Calculated properties

According to r²SCAN, ZrBaN2 in R-3m ((10-10) in-plane biaxial strain of -1.6%) has a relative change in the (10-10) interplanar spacing of 0.912 %.
At the r²SCAN level, Pd4MgSc3 in I4/mmm shows a reflectivity for light of wavelength 450 nm of 32 %, a reflectivity for light of wavelength 550 nm of 37 %, a reflectivity for light of wavelength 633 nm of 60 % and a reflectivity for light of wavelength 650 nm of 66 %.
At the r²SCAN level, the (111) surface of AcLa3 in I4/mmm shows a work function φ of 2.93 eV.
At the r2SCAN+rVV10 level, Ba3Bi2 in P-3m1 shows an electron effective mass in the ab plane of 0.43 m0 and a me* along c of 0.35 m0.